With PET-OMat-S (machine-learned potential), we obtain for KIn2TiCl6 [R3] a unit cell volume (hexagonal axes, 30 atoms) of 941.8 Å³ and a volume per atom of 31.39 Å³.

With DFT (PBE), we obtain for Mg3ZnO4 [R-3m] a volume of the conventional unit cell (hexagonal axes, 24 atoms) of 234.2 Å³.

With DFT (PBEsol), we obtain for W2MoN3 [P-6m2] a volume of the unit cell (Z = 1) of 60.37 Å³.

Calculations on ScBr3 [R-3c] with r2SCAN+rVV10 yield a cell volume (hexagonal axes, Z = 6) of 676.8 Å³.

With r2SCAN meta-GGA, we obtain for VMo2 [P-3m1] a unit cell volume of 44.56 Å³ and a number of atoms in the cell of 3.

Calculations on Li2CuAlSb2 [P-4m2] with HSE06 hybrid DFT yield a unit cell volume (6 atoms) of 120.3 Å³ and a volume per atom of 20.05 Å³.

Calculations on RuIrF6 [R-3] with r2SCAN meta-GGA yield a volume of the conventional unit cell (hexagonal axes) of 292.3 Å³ and a number of formula units Z of 3.

Calculations on half-Heusler HfPtSn with LAK yield a volume of the conventional unit cell (Z = 4) of 263.4 Å³.